- KPdU2S4 (Cmcm): r²SCAN unit cell volume (32 atoms) 761.9 Å³
- orthorhombic Cd<sub>3</sub>MgO<sub>4</sub> (Pmmm): GGA-PBEsol unit cell volume 97.24 Å³, number of atoms in the cell 8
- hexagonal Zr<sub>3</sub>PdCu<sub>2</sub>Al<sub>3</sub> (P-62m): GGA-PBEsol unit cell volume (Z = 1) 149.2 Å³
- monoclinic Rb<sub>3</sub>BP<sub>2</sub> (C2/c): r2SCAN+rVV10 unit cell volume 767.5 Å³, number of formula units Z 4